DFT-r2SCAN gives Ba2Rh3ZnP4 (C222) a crystallographic density D_x of 6.38 g/cm^3, a cohesive energy per atom of 4.47 eV per atom and a total density of states (TDOS) at E_F of 0.634 per eV per atom.
DFT-PBE predicts that a W_Ti center (site 2 of 2) in HfTiN2 (P2/m) (1/6 substitution) has a D(E) averaged from about 0.4 eV below to about 0.4 eV above E_F of 0.417 states/eV per atom.
AMSET (r²SCAN's bands fitted to HSE06's, with spin-orbit coupling) predicts that ZrSe2S (P21/m) (temperature: 300, bands: hse06, carriers: electrons, doping: 19) has a polar optical phonon scattering rate of electrons in the pure crystal at room temperature of 30.4 per ps and an AMSET thermopower at n = 10¹⁹ cm⁻³ and T = 300 K of -253 uV/K.
optB88-vdW predicts that SrCN2 (R-3m) (constrained to the CaCN2 lattice) (remark: without LO-TO splitting) has a highest Γ-point phonon frequency of 2118 1/cm.
Experimentally, CdO (Fm-3m) at ambient pressure has an optical gap of 2.1 eV (mostly optical gaps, may exceed electronic gap). DFT-r2SCAN predicts that rock salt CdO (under 4 GPa) has a calculated band gap of 0.15 eV.
DFT-r2SCAN predicts that MnAs2O7 (C2) has a maximum local magnetic moment of 2.45 μB, a magnetization of 0.00 T and an energy by which FM order is favored over the best competing order of -10 meV per magnetic atom.
DFT-r2SCAN predicts that YTeSe (P4/nmm) has a volume per atom of 26.4 A^3/atom.
DFT-r2SCAN predicts that YScSe2 (P63/mmc) has a crystallographic density D_x of 5.37 g/cm^3, a decomposition energy (negative if stable) of 39 meV per atom, a cohesive energy per atom of 5.18 eV per atom and a total density of states (TDOS) at E_F of 0.47 per eV per atom.
r²SCAN+rVV10 predicts that Sn2SbAs (R-3m) has a crystallographic density D_x of 6.95 g/cm^3, a decomposition energy (negative if stable) of 28 meV per atom, a cohesive energy per atom of 3.22 eV per atom and a total density of states (TDOS) at E_F of 0.32 per eV per atom.
DFT-r2SCAN gives Ca5ZnPb3 (P63/mcm) a crystallographic density D_x of 5.51 g/cm^3, a decomposition energy (negative if stable) of 52 meV per atom, a cohesive energy per atom of 2.85 eV per atom and a total density of states (TDOS) at E_F of 0.73 per eV per atom.
DFT-PBE gives zinc blende BeSe a m_e* of 0.35 m₀.
DFT-r2SCAN predicts that Tl3La2Br15 (R32) has a crystallographic density D_x of 2.70 g/cm^3, a decomposition energy (negative if stable) of 53 meV per atom and a cohesive energy per atom of 2.93 eV per atom.
DFT-PBE predicts that the SrAgSn (010) surface (Pnma) has a surface energy of 0.63 J m⁻².
r²SCAN+rVV10 predicts that TiHCl (R-3m) has a volume per atom of 13.0 A^3/atom.
PET-OMAD-S (machine-learned potential) predicts that ruarsite (RuAsS) has a Hill shear modulus of 100.8 GPa, a Young's modulus E in the Hill approximation of 249.0 GPa, a ν_VRH of 0.234, a longitudinal wave speed c_L in a polycrystal of 6.344 km/s, a S-wave velocity of the polycrystalline material of 3.736 km/s and an elastic-constant Debye temperature T_D of 489.8 K.
VASP (PBE+U) predicts that Hg in a 1000 nm thick Ga20In16N36 layer doped to 3 × 10¹⁶ cm⁻³ has an open circuit voltage (Voc) of 1.41 V.